{"formula": "Ca2EuSbBr3", "sg": "P4/mmm, no. 123", "xc": "r²SCAN+rVV10", "sizes of spin moments (with spin-orbit coupling, Eu) [μB]": 6.85}
{"formula": "Ni14IrGe", "sg": "Amm2, no. 38", "xc": "DFT-r2SCAN", "electrons per atom (filled shells, Ge 4p)": 3.1, "band centre from the Fermi level (filled shells, Ge 4p) [eV]": -5.30}